DFT results

tetragonal NaTlBi2 [P4/mmm]; r2SCAN+rVV10; unit-cell volume (Z = 1): 117.4 Å³
rhombohedral PbGe8C [R3m]; r2SCAN+rVV10; unit-cell volume (hexagonal axes, Z = 3): 660.0 Å³; volume per atom: 22.00 Å³
rhombohedral Nb2InC (niobium indium carbide) [R-3m]; TM; unit-cell volume (hexagonal axes): 188.2 Å³; number of atoms in the cell: 12
LaTi2TaO8 [I-4m2]; r2SCAN meta-GGA; unit-cell volume (24 atoms): 315.2 Å³
trigonal RbCaCrCl6 [P-31c]; r2SCAN+U+rVV10; unit-cell volume (18 atoms): 536.9 Å³
rhombohedral Al2N [R-3m]; SCAN+rVV10; unit-cell volume (hexagonal axes): 194.6 Å³; number of atoms in the cell: 18
cubic Fe (iron) [Fm-3m]; DFT (PBEsol) (remark: doubtful); unit-cell volume (4 atoms): 39.39 Å³
cubic Laves phase LaNi2; SevenNet-l3i5 (machine-learned potential); unit-cell volume (Z = 8): 395.8 Å³; volume per atom: 16.49 Å³
Si2P2Se [Imm2]; r2SCANh; unit-cell volume (Z = 2): 211.8 Å³
cubic ScHfIrAg [F-43m]; HSE06 hybrid DFT; unit-cell volume (Z = 4): 292.1 Å³
monoclinic In3GaScAlN6 [Cm]; DFT (PBEsol); unit-cell volume (Z = 2): 327.8 Å³; volume per atom: 13.66 Å³
orthorhombic TaNbW2C2N2 [Pmm2]; MACE-MPA-0 (machine-learned potential); unit-cell volume: 84.31 Å³; number of formula units Z: 1; volume per atom: 10.54 Å³
rhombohedral Sr2PdAl [R3m]; PET-OMat-S (machine-learned potential); unit-cell volume (hexagonal axes, Z = 3): 417.6 Å³
tetragonal TaNbCo6 [P4/mmm]; SevenNet-l3i5 (machine-learned potential); unit-cell volume: 96.90 Å³; number of formula units Z: 1
orthorhombic CrTiO5 [Cmc2_1]; r2SCAN+rVV10; unit-cell volume: 418.9 Å³; number of atoms in the cell: 28
tetragonal BaZn2Al2 [I4/mmm]; r2SCAN meta-GGA; unit-cell volume (Z = 2): 221.9 Å³
Al2CS [I-42d]; r2SCAN meta-GGA; unit-cell volume (16 atoms): 243.4 Å³; volume per atom: 15.21 Å³
orthorhombic C4H9O3ReS [P2_12_12_1]; r2SCAN+rVV10; unit-cell volume: 745.2 Å³; number of formula units Z: 4
norsethite BaMgC2O6 [R-3m]; DFT (PBE); unit-cell volume (hexagonal axes): 376.8 Å³; number of atoms in the cell: 30
tetragonal MgCdHg2Te4 [P-42m]; SCAN+rVV10; unit-cell volume: 270.7 Å³; number of formula units Z: 1
hexagonal HfRhGa [P-62m]; r2SCAN meta-GGA; unit-cell volume (Z = 3): 148.1 Å³
orthorhombic Mg2TeS4 [Fdd2]; r2SCAN meta-GGA; unit-cell volume: 1209 Å³; number of atoms in the cell: 56
Rb2Cu3O4 [C2/m]; r2SCAN+U+rVV10; unit-cell volume (Z = 2): 301.3 Å³; volume per atom: 16.74 Å³
hexagonal close-packed platinum; r2SCAN meta-GGA; unit-cell volume: 30.89 Å³; number of atoms in the cell: 2
Ta3C2 [R-3m]; MACE-MPA-0 (machine-learned potential); unit-cell volume (hexagonal axes, 15 atoms): 190.7 Å³
monoclinic LiScZrO4 [P2/c]; r2SCAN meta-GGA; unit-cell volume (Z = 2): 171.9 Å³
tetragonal TaNbPd [P4/nmm]; SevenNet-l3i5 (machine-learned potential); unit-cell volume: 104.4 Å³; number of formula units Z: 2
triclinic CaN9 [P-1]; r2SCAN meta-GGA; unit-cell volume: 358.6 Å³; number of atoms in the cell: 20
B2 GaRu [Pm-3m]; DFT (PBE); unit-cell volume: 27.75 Å³; number of formula units Z: 1
orthorhombic TiMoP [Pmmn]; MACE-MPA-0 (machine-learned potential) (remark: doubtful: it relaxed to a cell whose proportions differ from the given one's by over 8%); unit-cell volume: 88.40 Å³; number of atoms in the cell: 6
triclinic SrCuCr2O8 [P-1]; r2SCAN+U; unit-cell volume: 149.9 Å³; number of formula units Z: 1
SrMgO2 [P4/mmm]; rigid-ion Morse (force field); unit-cell volume (Z = 1): 55.93 Å³; volume per atom: 13.98 Å³